Computed values

At the DFT (r2SCAN) level, Li4TiAlB4 (R-3m) shows a unit cell volume (hexagonal axes, Z = 3) of 386.1 Å³.
According to HSEsol, BaCo₃Cu₂ (P6/mmm) has a unit cell volume (6 atoms) of 97.88 Å³ and a volume per atom of 16.31 Å³.
According to DFT (r2SCAN), Rb2O8IBr (I-4m2) has a conventional cell volume of 457.8 Å³ and a number of atoms in the cell of 24.
At the rigid-ion Morse (force field) level, GeSiO₄ (Cmmm) shows a volume of the unit cell of 106.4 Å³ and a number of formula units Z of 2.
According to r2SCAN+U, Mg2CoMnO4 (P2) has a unit cell volume of 157.1 Å³ and a number of formula units Z of 2.
According to hybrid DFT (HSE06), CaHOBr (P6₃mc) has a unit cell volume of 140.7 Å³, a number of formula units Z of 2 and a volume per atom of 17.59 Å³.
According to PET-OMat-S (machine-learned potential), Nd₂MnIr₂ (C2/m) (remark: doubtful) has a cell volume V (Z = 4) of 431.4 Å³ and a volume per atom of 21.57 Å³.
At the DFT (r2SCAN) level, Nb₃GaB₅ (P-62m) shows a cell volume (9 atoms) of 93.42 Å³.
According to r2SCAN+rVV10, K₄MgSi₂Se₂ (P-42m) has a volume of the unit cell of 531.4 Å³ and a number of atoms in the cell of 18.
At the MACE-MPA-0 (machine-learned potential) level, SnGe₃SSe₃ (I4mm) shows a unit cell volume of 377.6 Å³, a number of formula units Z of 2 and a volume per atom of 23.60 Å³.
According to DFT-LDA, AgAl₄ (R-3m) has a cell volume (hexagonal axes) of 238.2 Å³ and a number of formula units Z of 3.
According to PET-MAD-S 1.6+D3(BJ) (machine-learned potential), Te₂AsPCl₂ (Pm) has a volume of the conventional unit cell (6 atoms) of 160.0 Å³.
According to r2SCAN+rVV10, Sc₅Te₄ (I4/m) has a cell volume V of 482.6 Å³ and a number of formula units Z of 2.
At the SevenNet-0 (machine-learned potential) level, ZrInSeS (R3m) shows a unit cell volume (hexagonal axes) of 298.1 Å³, a number of atoms in the cell of 12 and a volume per atom of 24.85 Å³.
At the SG4 level, K₂InF₅ (P4/mmm) shows a volume of the unit cell (8 atoms) of 162.1 Å³ and a volume per atom of 20.26 Å³.
According to DFT (PBEsol), AlB2-type HfB2 (P6/mmm) has a unit cell volume of 29.19 Å³ and a number of formula units Z of 1.
According to DFT (r2SCAN), Ca₄C₃S (P1) has a cell volume V (8 atoms) of 160.7 Å³.
At the revTPSS level, GaAl₃ (Pm-3m) shows a unit cell volume of 64.96 Å³ and a number of formula units Z of 1.
According to PET-OMat-S (machine-learned potential), MgBeHg₂S₄ (I-42m) has a unit cell volume of 355.5 Å³ and a number of atoms in the cell of 16.
At the r2SCAN+rVV10 level, La₃RuON₄ (I4/mcm) shows a conventional cell volume (Z = 4) of 538.9 Å³ and a volume per atom of 14.97 Å³.
At the DFT (PBEsol) level, Lu2Mn3NiGe4 (C222) shows a unit-cell volume of 310.1 Å³, a number of formula units Z of 2 and a volume per atom of 15.51 Å³.
According to DFT-LDA, RuWTi₂O₈ (Cm) has a conventional cell volume (24 atoms) of 282.8 Å³ and a volume per atom of 11.78 Å³.
According to DFT (r2SCAN), Y3InN4 (Pm-3m) has a unit cell volume (Z = 1) of 114.0 Å³ and a volume per atom of 14.25 Å³.
According to r2SCAN+rVV10, HfPSe (P4/nmm) has a unit cell volume (Z = 2) of 115.8 Å³ and a volume per atom of 19.30 Å³.
According to r2SCAN+rVV10, La3AuO (Pm-3m) has a unit cell volume of 123.0 Å³ and a number of atoms in the cell of 5.
At the AM05 level, Ba2Sr2Zn (I4/mmm) shows a volume of the unit cell of 405.7 Å³, a number of atoms in the cell of 10 and a volume per atom of 40.57 Å³.
At the DFT (r2SCAN) level, Ca₂ZnF₆ (Ccce) shows a conventional cell volume of 461.9 Å³, a number of formula units Z of 4 and a volume per atom of 12.83 Å³.
At the PET-OMat-S+D3(BJ) (machine-learned potential) level, W₃MoSeS₅Te₂ (Pm) shows a unit cell volume of 237.6 Å³, a number of atoms in the cell of 12 and a volume per atom of 19.80 Å³.
At the DFT (PBEsol) level, PtAu (Imma) shows a volume of the conventional unit cell of 256.4 Å³, a number of formula units Z of 8 and a volume per atom of 16.03 Å³.
At the hybrid DFT (HSE06) level, Cu₄Hg₂SiGeS₈ (Pm) shows a unit-cell volume of 318.1 Å³, a number of formula units Z of 1 and a volume per atom of 19.88 Å³.
According to MS2, HfZrAsP (P63mc) has a volume of the unit cell (8 atoms) of 150.3 Å³.
According to DFT (PBE), InAlCTe (R3m) has a unit cell volume (hexagonal axes) of 253.7 Å³, a number of atoms in the cell of 12 and a volume per atom of 21.14 Å³.